First-principles data

Within HSE, Ag5In3 (P3m1, no. 156) is found to have a density of states within about 0.4 eV of the Fermi level of 0.288 states/eV per atom.
Nb substituting for Ta (12-fold site) in Ta3B2 (P4/mbm) (1 in 24) was studied in r2SCAN+SOC, where its density of states within about 0.4 eV of the Fermi level equals 0.272 states/eV per atom.
Within HSE, SrCo6S8 (R-3, no. 148) (remark: doubtful: the average over energy may be far from the value at the Fermi level itself, and can even change the other way) is found to have a density of states within about 0.4 eV of the Fermi level of 0.314 states/eV per atom.
Within optB86b-vdW, CaCoAuGe2 (F222, no. 22) is found to have a density of states within about 0.4 eV of the Fermi level of 0.589 states/eV per atom, a spin polarisation near the Fermi level of -18.91 % and a largest spin moment on one atom of 1.131 μB.
Within vdW-DF3-opt1, Ca2Pd6Si (R-3m) is found to have a density of states within about 0.4 eV of the Fermi level of 0.237 states/eV per atom.
Within HSE, Zr2Sb (P4/nmm) is found to have a density of states within about 0.4 eV of the Fermi level of 0.525 states/eV per atom.
Within GGA-PBEsol, a neutral Rh vacancy in La4RhGa3 (Pmm2) (32-atom cell) is found to have a density of states within about 0.4 eV of the Fermi level of 1.031 states/eV per atom.
Within GGA-PBEsol, Sr3TiAl2O9 (P-3m1) (+1% biaxial strain in the (0001) plane) is found to have a density of states within about 0.4 eV of the Fermi level of 0.567 states/eV per atom, an energy relative to the unstrained cell of 2.339 meV/atom and a mean in-plane stress, positive in tension of 3.247 GPa.
TaCo3 (I4/mmm) was studied in GGA-PBEsol, where its density of states within about 0.4 eV of the Fermi level equals 1.210 states/eV per atom, its spin polarisation near the Fermi level equals -28.14 % and its largest spin moment on one atom equals 0.898 μB.
Within GGA-PBEsol, Ni6SnSb (R-3m, no. 166) (2:2 superlattice) is found to have a density of states within about 0.4 eV of the Fermi level of 0.619 states/eV per atom.
U2AsPS2 (P4/nmm, no. 129) (2:2 superlattice) was studied in LDA, where its density of states within about 0.4 eV of the Fermi level equals 1.701 states/eV per atom, its spin polarisation near the Fermi level equals 58.59 % and its largest spin moment on one atom equals 1.773 μB.
Within GGA-PBEsol, Pt2CuAg5 (I4/mmm, no. 139) is found to have a density of states within about 0.4 eV of the Fermi level of 0.355 states/eV per atom, a shear modulus (Hill average) of 43.96 GPa, a Young's modulus (Hill average) of 120.8 GPa, a highest zone-centre vibration of the computed cell of 210.7 cm⁻¹, an energy of mixing from PtCu3 and PtAg3 in the Pm-3m structure of 42.03 meV/atom and a Poisson's ratio (Hill average) of 0.374.
Within r2SCAN+rVV10+SOC, a Pt_Ge center (site 2 of 3) in IrGe4 (P3121, no. 152) (1 out of 24) is found to have a density of states within about 0.4 eV of the Fermi level of 0.261 states/eV per atom.
CaLa2YIn8 (R3m, no. 160) was studied in r²SCAN, where its density of states within about 0.4 eV of the Fermi level equals 0.550 states/eV per atom and its energy of mixing from CaY3In8 and CaLa3In8 in the R3m structure equals 8.385 meV/atom.
Cu3AsS3Se (Aem2, no. 39) was studied in r2SCAN-L, where its density of states within about 0.4 eV of the Fermi level equals 0.264 states/eV per atom.
A V_In× center in Ti6In2N (P-3m1, no. 164) (calculated in a cell of 27 atoms) was studied in SOGGA, where its density of states within about 0.4 eV of the Fermi level equals 1.270 states/eV per atom.
A V_Sc× center (11-fold site) in Sc4RhNi2 (R-3m, no. 166) (calculated in a cell of 28 atoms) was studied in GGA-PBEsol, where its density of states within about 0.4 eV of the Fermi level equals 0.676 states/eV per atom.
A V_S× center (site 6 of 7) in ordered NbMoS3.5Se0.5 (Pm, no. 6) (calculated in a cell of 24 atoms) was studied in HISS, where its density of states within about 0.4 eV of the Fermi level equals 0.266 states/eV per atom.
Fe5Co3Pt8 (Pm, no. 6) was studied in r²SCAN, where its density of states within about 0.4 eV of the Fermi level equals 0.545 states/eV per atom, its spin polarisation near the Fermi level equals -46.63 % and its largest spin moment on one atom equals 3.380 μB.
Within r²SCAN, rock-salt GaTe (Fm-3m) is found to have a density of states within about 0.4 eV of the Fermi level of 0.398 states/eV per atom.
A neutral Mg-on-Cu antisite (site 2 of 2) in MgCu6Al (P-6m2) (24-atom cell) was studied in HSE, where its density of states within about 0.4 eV of the Fermi level equals 0.248 states/eV per atom.
ZrP12 (Fm-3m, no. 225) was studied in r2SCAN+rVV10+SOC, where its density of states within about 0.4 eV of the Fermi level equals 0.788 states/eV per atom.
AuAg2In2 (Fmm2, no. 42) was studied in HSE, where its density of states within about 0.4 eV of the Fermi level equals 0.263 states/eV per atom.
CoNiB (Fmmm, no. 69) was studied in r2SCAN+rVV10, where its density of states within about 0.4 eV of the Fermi level equals 0.769 states/eV per atom, its spin polarisation near the Fermi level equals -48.13 % and its largest spin moment on one atom equals 1.427 μB.